First-principles data

r2SCAN+rVV10 predicts that Te2Se (space group R3m) has a mean electron effective mass of 0.16 electron masses.